r2SCAN meta-GGA gives La3Rh2CuIn3 in P-62m a plasma frequency of 3.53 eV, a rms Fermi velocity of 4.23 ×10⁵ m/s, a resistivity times mean free path of 17.8 ×10⁻¹⁶ Ω m², a lowest plasma frequency of 2.48 eV, a highest plasma frequency of 5.00 eV and a resistivity times mean free path along best axis of 9.06 ×10⁻¹⁶ Ω m². r2SCAN meta-GGA gives Zr3Pd12Al in P4/mmm a plasma frequency of 2.51 eV, a rms Fermi velocity of 5.57 ×10⁵ m/s, a resistivity times mean free path of 46.2 ×10⁻¹⁶ Ω m², a lowest plasma frequency of 1.68 eV, a highest plasma frequency of 2.84 eV and a resistivity times mean free path along best axis of 36.2 ×10⁻¹⁶ Ω m². r2SCAN meta-GGA gives NbCo5Al4 in P4/mmm a plasma frequency of 3.72 eV, a rms Fermi velocity of 4.36 ×10⁵ m/s, a resistivity times mean free path of 17.4 ×10⁻¹⁶ Ω m², a lowest plasma frequency of 2.71 eV, a highest plasma frequency of 4.14 eV and a resistivity times mean free path along best axis of 14.1 ×10⁻¹⁶ Ω m². r2SCAN meta-GGA predicts that Ba5Pb3Cl in C2/m has a plasma frequency of 0.78 eV, a rms Fermi velocity of 2.98 ×10⁵ m/s, a resistivity times mean free path of 244 ×10⁻¹⁶ Ω m², a lowest plasma frequency of 0.57 eV, a highest plasma frequency of 0.90 eV and a resistivity times mean free path along best axis of 192 ×10⁻¹⁶ Ω m².